DFT results

Crystal & Symmetry & Theory & Result \\
\hline
Y$_{2}$AlCo$_{3}$ intermetallic & R$\bar{3}$m & r2SCAN meta-GGA & volume of the unit cell (hexagonal axes, 18 atoms) 283.2 Å³ \\
CaLaMg$_{4}$ intermetallic & Immm & vdW-DF2 & volume of the unit cell (12 atoms) 358.0 Å³ \\
LaNi9Si4 & I4/mcm & r2SCAN meta-GGA & volume of the unit cell 690.5 Å³; number of atoms in the cell 56; volume per atom 12.33 Å³ \\
Sr$_{5}$In intermetallic & C2/m & r2SCAN meta-GGA & volume of the unit cell (12 atoms) 583.0 Å³ \\
lithium hexafluorostannate & P$\bar{3}$1m & TM & volume of the unit cell 94.73 Å³; number of formula units Z 1 \\
barium lead zirconium oxide (BaPbZr$_{2}$O$_{6}$) & P4/mmm & PET-OMAD-S (machine-learned potential) & volume of the unit cell (10 atoms) 144.1 Å³ \\
copper bismuth selenide (Cu$_{3}$BiSe$_{4}$) & C2/m & DFT (PBEsol) & volume of the unit cell 315.5 Å³; number of atoms in the cell 16; volume per atom 19.72 Å³ \\
thallium tin sulfide (Tl$_{2}$SnS$_{3}$) & Cmcm & r2SCAN meta-GGA & volume of the unit cell (24 atoms) 679.0 Å³ \\